First-principles data

formula; space group; system; functional; remark; result
triclinic SrMg8Cd15S24; P1, no. 1; (010) surface plane; DFT (r2SCAN); -; surface energy γ 0.44 J/m2
Cs3Cu2HgCl9; P-3m1; -; r2SCAN+rVV10; -; magnitude of the Cu spin magnetic moment with spin-orbit coupling 0.44 μ_B
SrGa3(BO3)4; R32; -; DFT (r2SCAN); -; density of electronic states at ε_F 0.16 per eV per atom
monoclinic SrCoN3; C2/m, no. 12; -; DFT (r2SCAN); -; "maximum phonon wavenumber 1941 cm-1; DOS-weighted average phonon frequency ω_av 409 cm-1; equivalent Debye temperature for the first phonon frequency moment 785 K; maximum phonon gap width Δω_max 1055 cm-1; zero-point vibrational energy 76.1 meV per atom; constant-volume specific heat capacity at 298 K 0.498 kJ/(kg K)"
WMo2O8; P-3m1; -; r2SCAN+rVV10; -; N(E) within ~0.4 eV of E_F 0.269 states/eV per atom
monoclinic Rb2WO4; C2/m, no. 12; -; r2SCAN shifted to the HSE06 gap; -; "refractive index (589 nm, 39° from c) 1.71; index of refraction along b at a wavelength of 589 nm 1.72; principal refractive index at 589 nm (13° from a) 1.73"
Ga7BN8; Cm; interstitial N; hybrid DFT (HSE06); further charges may be stable; 300 K emission peak width (FWHM) for capture of a CBM electron by the +1 charge state 0.71 eV
V3Si0.75Ir0.25; Pm-3n, no. 223; disordered solid solution; DFT (r2SCAN); -; ΔE_f -0.52 eV atom⁻¹
Ga(HF2)F2; C2/c; -; r2SCAN+rVV10; -; "hole density-of-states effective mass 16 mₑ; N_v at 300 K 1.6e+21 cm⁻³; VB1–VB2 splitting 0.00 eV"
Ca3Hf2ZrN6; C2/m; -; DFT (r2SCAN); -; "Ca rms displacement from equilibrium along a, ⟨u_a²⟩^(1/2), at 298 K 0.065 Å; √⟨u_b²⟩ of Ca at 298 K 0.065 Å; rms thermal displacement of Ca atoms parallel to c at 298 K 0.064 Å; Hf rms displacement from equilibrium along a, ⟨u_a²⟩^(1/2), at 298 K 0.057 Å; √⟨u_b²⟩ of Hf at 298 K 0.057 Å; rms thermal displacement of Hf atoms parallel to c at 298 K 0.057 Å"
tetragonal Y2CuZnSb2O2; P-4m2, no. 115; -; PBEsol+U; -; calculated energy gap 0.00 eV
tetragonal Sr2Rh3CuGa4; P-4m2, no. 115; -; DFT (r2SCAN); -; "Cu quadrupolar coupling magnitude 25.7 MHz; maximum copper nuclear quadrupole resonance (NQR) frequency 12.8 MHz"
Cu3SbS4; P-43m; Zn substituting for Cu, 1 in 12; DFT (r2SCAN); -; substitutional energy -0.72 eV
monoclinic Y4Pb7Ge; Cm, no. 8; -; DFT (PBEsol); -; "G_H 33.29 GPa; Young's modulus E in the Hill approximation 84.39 GPa; highest Γ-point phonon frequency of the simulation cell 158.5 cm-1; excess enthalpy over a mechanical mixture of Cmcm YGe2 and Cmcm YPb2 37.97 meV per atom; polycrystalline Poisson's ratio ν (Hill average) 0.268; isotropic aggregate V_P 3.278 km s⁻¹"
P63/mmc GaSe(0001) on C2/m Zn2V2O7(021); -; -; r2SCAN+rVV10; -; "ideal work of separation (W_sep) 0.21 J/m2; shortest interatomic distance across the interface 2.86 Å; dipole-induced potential shift at the interface -0.29 eV"
MoPt3; I4/mmm; -; r2SCAN+SOC; -; ΔE_f -0.26 eV atom⁻¹
orthorhombic Co3Al2Ge; Cmmm, no. 65; -; DFT (r2SCAN); -; average volume per atom 11.5 A^3/atom
Mg2Ag3Zn3; Pmmm; -; DFT (r2SCAN); -; average volume per atom 16.4 A^3/atom
orthorhombic CsCaCuF6; Imma, no. 74; -; DFT (r2SCAN); -; average volume per atom 16.4 A^3/atom
C8H11Cl2NPtSe; P-1; -; r2SCAN+rVV10; -; "energy above the hull (EAH) 164 meV per atom; E_coh 4.50 eV atom⁻¹; mass density 2.90 g cm⁻³; ΔH_f (incl. SOC) -0.179 eV atom⁻¹"
tetragonal ZrNb2N3; P4/nmm, no. 129; -; DFT (PBEsol); -; ΔE_f -1.41 eV atom⁻¹
K2NiF4-type Ca2GeO4; -; -; DFT (r2SCAN); -; "pressure coefficient dω/dp of the highest optical phonon 10.5 cm-1/GPa; γ_i of the highest-frequency mode 2.22; γ_min for phonon modes with ω ≥ 50 cm-1 0.25; elastic bulk modulus 155 GPa"
orthorhombic Sr2Pt2Al; Immm, no. 71; -; DFT-LDA; -; N(E) within ~0.2 eV of E_F 0.441 states/eV per atom
orthorhombic VCr5; Cmmm, no. 65; (010) surface plane, film thickness 18.0 Å; hybrid DFT (HSE06); -; N(E) within ~0.2 eV of E_F 0.436 states/eV per atom